Computed values

At the r2SCAN+rVV10 with HSE06 band edges level, a ZnTe (110)/Ba3SiO5 (112) heterostructure shows a valence offset (film less substrate) of -0.207 eV and a conduction offset (film less substrate) of -3.11 eV.
According to r2SCAN+rVV10 with HSE06 band edges, a Bi4Si3O12 (100)/AlInN2 (010) [wurtzite (10-10)] heterostructure has a valence offset (film less substrate) of -0.732 eV and a conduction offset (film less substrate) of 1.59 eV.
According to r2SCAN+rVV10 with HSE06 band edges, a KCl (100)/tetragonal BaTiO3 (100) heterostructure has a valence offset (film less substrate) of -0.551 eV and a conduction offset (film less substrate) of 2.76 eV.
At the r2SCAN+rVV10 with HSE06 band edges level, C2/c Bi2Se3O10(110) on R-3m YOF(01-12) shows a valence offset (film less substrate) of 0.395 eV.
According to r2SCAN+rVV10 with HSE06 band edges, a Si2CN4 (100)/rhombohedral GeTe (11-20) heterostructure has a valence offset (film less substrate) of -2.12 eV and a conduction offset (film less substrate) of 2.94 eV.
At the r2SCAN+rVV10 with HSE06 band edges level, an AlSb (110)/BiInO3 (010) heterostructure shows a valence offset (film less substrate) of 2.38 eV.
According to r2SCAN+rVV10 with HSE06 band edges, a HfPdSn (110)/RaF2 (110) heterostructure has a valence offset (film less substrate) of 4.70 eV and a conduction offset (film less substrate) of -2.52 eV.
At the r2SCAN+rVV10 level, a CuInSe2 (110)/CuGaTe2 (110) heterostructure shows a valence offset (film less substrate) of -0.32 eV.
At the r2SCAN+rVV10 with HSE06 band edges level, I41/amd BaCu2O2(100) on Fm-3m Li2O(111) shows a valence offset (film less substrate) of 1.02 eV and a conduction offset (film less substrate) of -3.06 eV.
At the r2SCAN+rVV10 with HSE06 band edges level, a SiO2 (100) [P41212]/SrY2O4 (001) heterostructure shows a valence offset (film less substrate) of -1.02 eV and a conduction offset (film less substrate) of 1.23 eV.
At the r2SCAN+rVV10 with HSE06 band edges level, a SnSb2Te4 (0001)/TiS2 (0001) heterostructure shows a valence offset (film less substrate) of 0.44 eV and a conduction offset (film less substrate) of 0.04 eV.
According to r2SCAN+rVV10 with HSE06 band edges, a GdScO3 (001)/LaScO3 (100) heterostructure (remark: 4f levels left out) has a valence offset (film less substrate) of 0.0728 eV and a conduction offset (film less substrate) of 0.516 eV.
According to r2SCAN+rVV10 with HSE06 band edges, a ZnTe (110)/TlCl (110) heterostructure has a valence offset (film less substrate) of 1.26 eV and a conduction offset (film less substrate) of 1.03 eV.
According to r2SCAN+rVV10 with HSE06 band edges, a SiC2N4 (110)/ErAuSn (110) heterostructure (remark: 4f levels left out) has a valence offset (film less substrate) of -2.99 eV and a conduction offset (film less substrate) of 2.54 eV.
According to r2SCAN+rVV10 with HSE06 band edges, a cubic CsPbBr3 (100)/TiO2 (100) [P42/mnm] heterostructure has a valence offset (film less substrate) of 2.27 eV and a conduction offset (film less substrate) of -0.0815 eV.
According to r2SCAN+rVV10 with HSE06 band edges, a TiO2 (100) [P42/mnm]/MgWO4 (010) heterostructure has a valence offset (film less substrate) of 0.240 eV and a conduction offset (film less substrate) of -1.20 eV.